r2SCAN+U predicts that Rb12U5IBr36 in P-1 has a cell volume of 2091 Å³ and a number of atoms in the cell of 54.
DFT-PBEsol predicts that hexagonal YZr in P6̄m2 has a cell volume V (Z = 1) of 52.07 Å³.
r2SCAN+rVV10 predicts that KAu(SO4)2 in C2/c has a unit cell volume (Z = 4) of 643.7 Å³.
SOGGA predicts that Mg3Lu in Fm-3m has a volume of the unit cell of 371.2 Å³, a number of formula units Z of 4 and a volume per atom of 23.20 Å³.
DFT (r2SCAN) gives tetragonal BeGaSiBN₄ in I4̄ a volume of the unit cell of 133.1 Å³ and a number of formula units Z of 2.
DFT (r2SCAN) predicts that LaNb2O6 in C2/m has a cell volume V of 256.3 Å³ and a number of formula units Z of 2.
PBE+U gives orthorhombic GdRu₂Zn₁₀ in Cmcm a volume of the unit cell (Z = 4) of 833.0 Å³.
DFT (r2SCAN) predicts that tetragonal Ta₄Mn₂Zn₁₃ in P4mm has a volume of the unit cell (Z = 1) of 285.6 Å³.
DFT (r2SCAN) gives cubic HfZr₃CN₃ in Pm3̄m a cell volume (8 atoms) of 97.44 Å³.
LAK predicts that rhombohedral B₄Ge in R3̄m has a volume of the conventional unit cell (hexagonal axes, 45 atoms) of 447.1 Å³.
DFT (r2SCAN) gives monoclinic Ca₃ScAlSiS₈ in Pc a unit cell volume of 671.7 Å³ and a number of atoms in the cell of 28.
DFT (r2SCAN) predicts that CsSbOF4 in Imma has a volume of the unit cell of 537.3 Å³ and a number of atoms in the cell of 28.